Computed values

Calculations on tetragonal Sc4ZrAg5 (#123) with HSE06 yield a conventional cell volume (Z = 1) of 202.4 Å³.
With mBEEF, we obtain for cubic YMgAl4 (#216) a conventional cell volume of 466.4 Å³ and a number of atoms in the cell of 24.
Calculations on orthorhombic barium hexafluorohafnate (#67) with r2SCAN yield a conventional cell volume (Z = 4) of 475.2 Å³.
Calculations on monoclinic YCI (#12) with LDA yield a conventional cell volume (12 atoms) of 277.5 Å³.
Calculations on hexagonal Ni6GeSi2 (#174) with PBEsol yield a conventional cell volume (Z = 1) of 98.79 Å³.
Calculations on Rb2OsO4 (I-42m) with MACE-MPA-0 (machine-learned potential) (remark: doubtful: it relaxed to a cell whose proportions differ from the given one's by over 8%) yield a conventional cell volume of 364.7 Å³, a number of formula units Z of 2 and a volume per atom of 26.05 Å³.
With GFN1-xTB (tight binding), we obtain for trigonal LiMo3Se6 (#164) (remark: doubtful: it relaxed to a cell whose proportions differ from the given one's by over 8%) a conventional cell volume of 186.0 Å³ and a number of formula units Z of 1.
Calculations on monoclinic Sr2MgGa3 (#8) with HSE06 yield a conventional cell volume (12 atoms) of 307.3 Å³ and a volume per atom of 25.61 Å³.